r2SCAN+U, at the ground state's structure gives MgGd2B4O10 in P2_1/c an estimated energy separation from the Ce³⁺ 5d state to the conduction band minimum of 0.75 eV.
r2SCAN+rVV10 gives a B2 TiTc (110)/cubic cobalt monosilicide (110) junction a work of separation of 4.63 J/m^2, a shortest interfacial contact distance of 2.26 Å and a contact potential difference (CPD) of -0.47 eV.
PBEsol+DMFT at 600 K with a fixed double counting, paramagnetic gives CoPdAs in P-62m a paramagnetic DMFT band gap of 0.0 eV, a mass enhancement m*/m from DFT+DMFT of 1.39, a linear specific-heat coefficient γ (DMFT, per f.u.) of 3.5 mJ/(mol K²), a largest equal-time local moment ⟨m_z²⟩^(1/2) from dynamical mean-field theory (DMFT) of 1.41 Bohr magnetons and a largest long-lived local moment of the paramagnet along a single axis from dynamical mean-field theory of 0.19 Bohr magnetons.
r2SCAN with HSE06 band edges gives O vacancy in 2H-CuScO2 in P63/mmc (remark: further charges may be stable) a no. of unpaired electrons for defect charge +2 of 0.00, a no. of unpaired electrons for defect charge +1 of 1 and a no. of unpaired electrons for defect charge 0 of 0.00.
r2SCAN predicts that A15 IrCr3 has a maximum spin moment within an atomic sphere of 2.04 Bohr magnetons.
r2SCAN shifted to the HSE06 gap gives NpCm2O6 in P-3m1 a zero-frequency electronic refractive index of 2.50, a high-frequency dielectric constant ε∞ of 6.24, a 589 nm refractive index of 2.65, a long-wavelength birefringence of 0.261, a birefringence Δn at 589 nm of 1.172 and a threshold energy for direct absorption of 1 per micrometer of 1.98 eV.
HSE06 gives C8H10Cd2N4O10S in P-1 a calculated single-layer band gap of 5.00 eV.
r2SCAN gives Rb2CrMoN4 in R3 a me* (DOS) of 1.0 mₑ, a conduction-band effective DOS at 300 K of 2.5e+19 per cm³, a splitting between the lowest CB and the next like-spin CB of 0.00 eV, a hole mass of 1.0 mₑ, a density of states effective mass of holes of 2.7 mₑ and a valence band effective density of states Nv at 300 K of 1.1e+20 per cm³.
r2SCAN gives RhSi3P2 in P1 a shear modulus μ of 87.0 GPa, a Young's modulus E of 213 GPa, a Poisson ratio of 0.22, a theoretical density of 4.15 g cm⁻³, an incompressibility K of 126 GPa and an A^U of 0.79.
r2SCAN gives the SnMnCa(100) surface in P4/nmm (terminated by a half layer of SnMnCa, with SnMnCa beneath) a surface relaxation Δz of the outer Ca atoms (relative to the slab center, outward positive) of -0.06 Å, a surface relaxation Δz of the outer Mn atoms (relative to the slab center, outward positive) of -0.40 Å and a surface relaxation Δz of the outer Sn atoms (relative to the slab center, outward positive) of 0.20 Å.
PBE0 gives the Sc-Mg pair (Sc_{Hf}–Mg_{Hf}) in monoclinic HfO2 in P2_1/c (remark: the host may rearrange around Mg_Hf–Sc_Hf(+1)) an ε(+1/0) − Ev of 0.83 eV.
PBEsol+DMFT predicts that MoWTaP3 in Cm has a calculated bandgap of 0.0 eV.
LDA gives pyrite-type SnN2 (remark: without LO-TO splitting) an ω_max(Γ) of 936 cm⁻¹.
r2SCAN+D4 gives matlockite-type LaOCl a calculated minimum direct band gap of 4.54 eV.
r2SCAN gives hexagonal La2O2S a sum of the elastic compliance constants s11 and s12 at 0 K of 5.53 1/TPa, an elastic compliance S13 at 0 K of -2.36 1/TPa and an elastic compliance S33 at 0 K of 8.17 1/TPa.
r2SCAN+U gives fairfieldite (Ca2Mn(PO4)2·2H2O) a H–O nearest-neighbor distance of 0.99 Å, a P–O nearest-neighbor distance of 1.52 Å, a Mn–O nearest-neighbor distance of 2.14 Å and a Ca–O nearest-neighbor distance of 2.33 Å.